monoclinic GaAlBP3 (Cm)
functional: PBEsol
B_0: 104 GPa

zinc-blende indium monoantimonide (F-43m)
functional: r2SCAN
κ_l,avg (300 K): 16.08 W/(m K)
isotropic average of the lattice thermal conductivity tensor at 300 K in the absence of isotopic disorder: 16.19 W/(m K)
lab value: thermal conductivity = 17 W/(m K) (zincblende, 298 K)

tetragonal NbPd12Al3 (P4/mmm)
functional: PBEsol
density of states within about 0.4 eV of the Fermi energy: 0.550 states/eV per atom

Pd2Ge (P4/nmm)
functional: r2SCAN
V_zz(Ge): -6.51 ×10²¹ V/m²
electric field gradient asymmetry η at the germanium nucleus: 0.00
Ge NQCC (absolute value): 30.8 MHz
maximum germanium nuclear quadrupole resonance (NQR) frequency: 5.14 MHz

monoclinic W2Ru3Os3 (Pm)
functional: r2SCAN
W 5d partial density of states at the Fermi level per eV per W atom: 0.49
Ru 4d partial density of states at the Fermi level per eV per Ru atom: 0.95
Os 5d partial density of states at the Fermi level per eV per Os atom: 0.84

tetragonal Ti2TaFe3 (P4/mmm)
functional: r2SCAN
bare plasma frequency ω_pl: 3.55 eV
root-mean-square Fermi velocity: 3.72 ×10⁵ m/s
ρ_0λ product: 15.7 ×10⁻¹⁶ Ω m²
minimum unscreened plasma frequency: 1.88 eV
max. plasma freq.: 4.13 eV
figure of merit ρλ along the optimal transport axis: 11.6 ×10⁻¹⁶ Ω m²

orthorhombic LaNiZn2 (Cmcm)
functional: r2SCAN
minimum Ni–Zn interatomic distance: 2.54 Å
minimum La–Ni interatomic distance: 2.60 Å

Ti3Zn2Ga (Cmmm)
functional: r2SCAN
net spin moment: 0.00 μ_B/atom

trigonal CaMg2Sb2 (P-3m1), p-type transport
functional: r2SCAN with spin–orbit coupling
remark: The undoped crystal's own electrons and holes change the coefficient by 10 μV/K or more up to 10¹⁸ per cm³ at 900 K, and the second set's often at heavier doping and lower temperature too. Those values hang on the gap, and on giving electrons and holes the same relaxation time. r2SCAN usually makes a gap too narrow. HSE06 gives these bands a gap of 1.14 eV
Seebeck coefficient at 300 K and a carrier concentration of 1e+18 cm⁻³: 357 μV/K
Seebeck coefficient at 300 K and a carrier concentration of 1e+19 cm⁻³: 179 μV/K
Seebeck coefficient at 300 K and a carrier concentration of 1e+20 cm⁻³: 77 μV/K

cubic La6Mg2CO (Fm-3m)
functional: r2SCAN
V_zz(O): 0.00 ×10²¹ V/m²

NaSmP2S6 (P21/c)
functional: r2SCAN
ΔE_f: -1.10 eV/atom

Ti3Al0.5Ga0.5 (P63/mmc), random alloy
functional: r2SCAN
ΔE_f: -0.32 eV/atom

orthorhombic RbTaN2 (Pna21), temperature: 300
functional: Boltzmann equation in r2SCAN
average κ_L (r2SCAN, 300 K): 1.62 W/(m K)
lattice contribution to the thermal conductivity along the least conducting axis at 300 K, calculated by solving the BTE with the r²SCAN functional: 1.32 W/(m K)
κ_ph anisotropy ratio (max/min, 300 K, r2SCAN-BTE): 1.48
r2SCAN BTE mode-averaged phonon linewidth normalized by frequency at 300 K: 5.22 %
relative coherence contribution to the lattice thermal conductivity at 300 K (BTE, r2SCAN): 27.20 %

hexagonal YbGa2 (P63/mmc), mobile electrons
functional: r2SCAN with spin–orbit coupling
remark: The undoped crystal's own electrons and holes change the coefficient by 10 μV/K or more up to 10²¹ per cm³ at 300 K, up to 10²¹ at 600 K and up to 10²¹ at 900 K, and the second set's often at heavier doping and lower temperature too. Those values hang on the overlap, and on giving electrons and holes the same relaxation time. r2SCAN can close a real gap
maximum PF/τ at 300 K: 27 ×10¹⁰ W/(m K² s)
maximum PF/τ at 600 K: 66 ×10¹⁰ W/(m K² s)
maximum PF/τ at 900 K: 87 ×10¹⁰ W/(m K² s)

corundum (aluminum(III) oxide), defect pair of a Ca atom occupying an Al lattice site and a N atom occupying an O lattice site (CaAl–NO)
functional: HSE06
remark: Ca_Al–N_O(+5) may not be converged
pair binding energy (> 0 is attractive) for (Ca_Al-N_O) (q = +5) from Ca_Al (q = +2) + N_O (q = +3): 2.16 eV

cubic Ti9Rh7Bi8 (F-43m)
functional: r2SCAN+rVV10
remark: the magnetic order is undecided
net spin moment: 0.21 μ_B/atom

tetragonal Sr2Nb5O9(201) slab (P4/mmm)
functional: r2SCAN
surface energy γ: 1.45 J/m²

orthorhombic SrTbCuSe3 (Cmcm)
functional: r2SCAN
electron density-of-states effective mass: 0.69 m₀
effective density of states in the conduction band at 300 K: 1.4e+19 cm⁻³
energy of the next conduction band above the lowest one: 0.38 eV
m_h*: 0.89 m₀
density-of-states mass m_d* for holes: 1.2 m₀
valence band effective density of states N_v at 300 K: 3.2e+19 cm⁻³

hexagonal Nb5Zn (P-62m), on the lattice of Zr5Zn
functional: PET-OMAD-S (machine-learned potential)
minimum optical phonon frequency ω_min at the Γ point (imaginary modes negative): -56.15 cm-1

Ca2IrZn3Ga4 (P-4m2)
functional: r2SCAN
Ca 3d partial density of states at the Fermi level per eV per Ca atom: 0.39
Ir 5d partial density of states at the Fermi level per eV per Ir atom: 0.67
Zn 3d partial density of states at the Fermi level per eV per Zn atom: 0.014
Ga 4s partial density of states at the Fermi level per eV per Ga atom: 0.050
Ga 4p partial density of states at the Fermi level per eV per Ga atom: 0.40

monoclinic CrV2Te6 (C2/m)
functional: r2SCAN+rVV10
logarithmic derivative of the magnetic moment with respect to volume: 0.55
bulk modulus −V(∂P/∂V): 33.4 GPa

rhombohedral Ca2Hf7O16 (R-3), at 300 K
functional: r2SCAN
a-axis lattice thermal conductivity: 4.7 W/(m K)
b-direction phonon thermal conductivity k_ph: 4.7 W/(m K)
LTC along the c-axis: 4.5 W/(m K)

ScTa3O6 (P63/mcm)
functional: r2SCAN
energy above the convex hull of competing phases: 38 meV atom⁻¹

Hf2S3, film with its surfaces parallel to the (010) planes, about 11 Å thick, with O for the outermost S
functional: PBEsol
work function φ: 3.10 eV

L12 ZrRh3 (Pm-3m), +3.6% biaxial strain in the (111) plane
functional: PBEsol
density of states within about 0.2 eV of the Fermi energy: 0.975 states/eV per atom
average v_F: 4.024 10⁵ m/s
energy relative to the unstrained structure: 53.74 meV atom⁻¹
direction-averaged in-plane stress σ_ip (positive for tension): 14.64 GPa

triclinic Na2Pd(SeO4)2 (P-1), p-type transport
functional: r2SCAN with spin–orbit coupling
remark: The holes are so heavy that they may hop rather than move in bands, which the calculation assumes
Seebeck coefficient at 600 K and a carrier concentration of 1e+18 cm⁻³: 808 μV/K
Seebeck coefficient at 600 K and a carrier concentration of 1e+19 cm⁻³: 609 μV/K
Seebeck coefficient at 600 K and a carrier concentration of 1e+20 cm⁻³: 410 μV/K
Seebeck coefficient at 600 K and a carrier concentration of 1e+21 cm⁻³: 206 μV/K

orthorhombic Ga2GeO5 (Cmcm), mobile electrons
functional: HSE06 with spin–orbit coupling
Seebeck coefficient at 300 K and a carrier concentration of 1e+18 cm⁻³: -334 μV/K
Seebeck coefficient at 300 K and a carrier concentration of 1e+19 cm⁻³: -152 μV/K
Seebeck coefficient at 300 K and a carrier concentration of 1e+20 cm⁻³: -41 μV/K

monoclinic K2SiS4 (C2)
functional: HSE06
calculated smallest direct gap: 3.97 eV

orthorhombic Rb2C3O3N3H (Cmcm)
functional: r2SCAN
energy above the convex hull: 0.0 meV atom⁻¹
E_coh: 5.15 eV/atom
volumetric mass density: 3.01 g/cm^3

cubic AcMn3Ga4O12 (Im-3)
functional: r2SCAN+U
mean atomic spin moment of manganese including its induced spin density: 4 Bohr magnetons

monoclinic GaMoO3 (C2/c)
functional: r2SCAN+U
single-crystal elastic constant C44: 39.5 GPa
single-crystal elastic constant C55: 35.5 GPa
single-crystal elastic constant C66: 73.4 GPa
single-crystal elastic constant C15: 9.5 GPa
single-crystal elastic constant C25: -7.8 GPa
single-crystal elastic constant C35: 3.6 GPa

monoclinic Ca2CrRuO6 (P21/c)
functional: r2SCAN+U
calculated smallest direct gap: 0.93 eV
calculated SOC-corrected band gap: 0.89 eV